DFT (r2SCAN) predicts that BaWO3 (Pm-3m) has a formation energy of -2.57 eV per atom.

DFT (r2SCAN) gives BaPtZn (P-6m2) a formation energy of -0.73 eV per atom.

DFT (r2SCAN) gives Zr4NS (I41md, No. 109) a formation energy of -1.22 eV per atom.

DFT (r2SCAN) predicts that SrPd4Ga2 intermetallic (P42/mnm, No. 136) has a formation energy of -0.69 eV per atom.